r²SCAN run on Sr2Ag5Zn5 (No. 47) finished: absorptive part of the interband relative permittivity at 0.5 eV = 71, absorptive part of the interband relative permittivity at 0.75 eV = 44, absorptive part of the interband relative permittivity at 1 eV = 27, absorptive part of the interband relative permittivity at 1.25 eV = 16, absorptive part of the interband relative permittivity at 1.5 eV = 12, absorptive part of the interband relative permittivity at 2 eV = 8.7
r²SCAN run on HfTi2PtN (No. 123) finished: absorptive part of the interband relative permittivity at 0.5 eV = 30, absorptive part of the interband relative permittivity at 0.75 eV = 27, absorptive part of the interband relative permittivity at 1 eV = 31, absorptive part of the interband relative permittivity at 1.25 eV = 29, absorptive part of the interband relative permittivity at 1.5 eV = 24, absorptive part of the interband relative permittivity at 2 eV = 17
r²SCAN run on TaFeRhPt (No. 47) finished: absorptive part of the interband relative permittivity at 0.5 eV = 16, absorptive part of the interband relative permittivity at 0.75 eV = 20, absorptive part of the interband relative permittivity at 1 eV = 17, absorptive part of the interband relative permittivity at 1.25 eV = 22, absorptive part of the interband relative permittivity at 1.5 eV = 27, absorptive part of the interband relative permittivity at 2 eV = 41
r²SCAN run on Ta3VFe2 (No. 123) finished: absorptive part of the interband relative permittivity at 0.5 eV = 71, absorptive part of the interband relative permittivity at 0.75 eV = 64, absorptive part of the interband relative permittivity at 1 eV = 49, absorptive part of the interband relative permittivity at 1.25 eV = 35, absorptive part of the interband relative permittivity at 1.5 eV = 33, absorptive part of the interband relative permittivity at 2 eV = 32
r²SCAN run on SrPtAs2 (P2/m) finished: absorptive part of the interband relative permittivity at 3 eV = 9.8, absorptive part of the interband relative permittivity at 5 eV = 9.3
r²SCAN run on SrAg8Ga4 (No. 139) finished: absorptive part of the interband relative permittivity at 3 eV = 6.8, absorptive part of the interband relative permittivity at 5 eV = 4.1
r²SCAN run on LaIr4Ga6 (No. 187) finished: absorptive part of the interband relative permittivity at 3 eV = 12, absorptive part of the interband relative permittivity at 5 eV = 9.7
r²SCAN run on Ca2Ni2Zn3 (No. 12) finished: absorptive part of the interband relative permittivity at 0.5 eV = 94, absorptive part of the interband relative permittivity at 0.75 eV = 52, absorptive part of the interband relative permittivity at 1 eV = 28, absorptive part of the interband relative permittivity at 1.25 eV = 18, absorptive part of the interband relative permittivity at 1.5 eV = 13, absorptive part of the interband relative permittivity at 2 eV = 11
r²SCAN run on Pt4Cu3Ga (No. 123) finished: absorptive part of the interband relative permittivity at 0.5 eV = 26, absorptive part of the interband relative permittivity at 0.75 eV = 32, absorptive part of the interband relative permittivity at 1 eV = 39, absorptive part of the interband relative permittivity at 1.25 eV = 37, absorptive part of the interband relative permittivity at 1.5 eV = 32, absorptive part of the interband relative permittivity at 2 eV = 20
r²SCAN run on Ba3Rh4Ga4 (I-43m) finished: absorptive part of the interband relative permittivity at 3 eV = 13, absorptive part of the interband relative permittivity at 5 eV = 5.8
r²SCAN+rVV10 run on ScTa2S6 (No. 12) finished: absorptive part of the interband relative permittivity at 3 eV = 7.2, absorptive part of the interband relative permittivity at 5 eV = 6.2
r²SCAN run on ZrPd2Pt (Cmcm) finished: absorptive part of the interband relative permittivity at 0.5 eV = 15, absorptive part of the interband relative permittivity at 0.75 eV = 14, absorptive part of the interband relative permittivity at 1 eV = 22, absorptive part of the interband relative permittivity at 1.25 eV = 28, absorptive part of the interband relative permittivity at 1.5 eV = 25, absorptive part of the interband relative permittivity at 2 eV = 29
r²SCAN run on ZrGa3 (No. 139) finished: absorptive part of the interband relative permittivity at 0.5 eV = 19, absorptive part of the interband relative permittivity at 0.75 eV = 14, absorptive part of the interband relative permittivity at 1 eV = 14, absorptive part of the interband relative permittivity at 1.25 eV = 15, absorptive part of the interband relative permittivity at 1.5 eV = 20, absorptive part of the interband relative permittivity at 2 eV = 23
r²SCAN run on Cu2Au2Zn3 (No. 166) finished: absorptive part of the interband relative permittivity at 3 eV = 10, absorptive part of the interband relative permittivity at 5 eV = 4.8
r²SCAN run on LaIrB (No. 64) finished: absorptive part of the interband relative permittivity at 0.5 eV = 75, absorptive part of the interband relative permittivity at 0.75 eV = 36, absorptive part of the interband relative permittivity at 1 eV = 21, absorptive part of the interband relative permittivity at 1.25 eV = 16, absorptive part of the interband relative permittivity at 1.5 eV = 15, absorptive part of the interband relative permittivity at 2 eV = 14
r²SCAN+rVV10 run on MgSb (No. 62) finished: absorptive part of the interband relative permittivity at 0.5 eV = 3.0, absorptive part of the interband relative permittivity at 0.75 eV = 2.1, absorptive part of the interband relative permittivity at 1 eV = 1.8, absorptive part of the interband relative permittivity at 1.25 eV = 1.2, absorptive part of the interband relative permittivity at 1.5 eV = 0.87, absorptive part of the interband relative permittivity at 2 eV = 1.7
r²SCAN run on LaSn2 (No. 65) finished: absorptive part of the interband relative permittivity at 0.5 eV = 67, absorptive part of the interband relative permittivity at 0.75 eV = 51, absorptive part of the interband relative permittivity at 1 eV = 35, absorptive part of the interband relative permittivity at 1.25 eV = 27, absorptive part of the interband relative permittivity at 1.5 eV = 24, absorptive part of the interband relative permittivity at 2 eV = 16
r²SCAN run on ZrRh3Ga2 (No. 164) finished: absorptive part of the interband relative permittivity at 3 eV = 16, absorptive part of the interband relative permittivity at 5 eV = 13
r²SCAN run on KAu4In6 (No. 187) finished: absorptive part of the interband relative permittivity at 0.5 eV = 133, absorptive part of the interband relative permittivity at 0.75 eV = 108, absorptive part of the interband relative permittivity at 1 eV = 72, absorptive part of the interband relative permittivity at 1.25 eV = 40, absorptive part of the interband relative permittivity at 1.5 eV = 23, absorptive part of the interband relative permittivity at 2 eV = 17
r²SCAN run on BaAgZnGa2 (No. 119) finished: absorptive part of the interband relative permittivity at 3 eV = 8.4, absorptive part of the interband relative permittivity at 5 eV = 5.2
r²SCAN run on Y6Ag5Ge (Cmmm) finished: absorptive part of the interband relative permittivity at 3 eV = 8.7, absorptive part of the interband relative permittivity at 5 eV = 5.2
r²SCAN run on BaAuSn4 (No. 63) finished: absorptive part of the interband relative permittivity at 3 eV = 12, absorptive part of the interband relative permittivity at 5 eV = 4.3
r²SCAN run on YPt2Zn3 (P6/mmm) finished: absorptive part of the interband relative permittivity at 0.5 eV = 52, absorptive part of the interband relative permittivity at 0.75 eV = 26, absorptive part of the interband relative permittivity at 1 eV = 23, absorptive part of the interband relative permittivity at 1.25 eV = 23, absorptive part of the interband relative permittivity at 1.5 eV = 14, absorptive part of the interband relative permittivity at 2 eV = 6.6
r²SCAN run on LaNiRhIn2 (P4/nmm) finished: absorptive part of the interband relative permittivity at 3 eV = 9.5, absorptive part of the interband relative permittivity at 5 eV = 6.0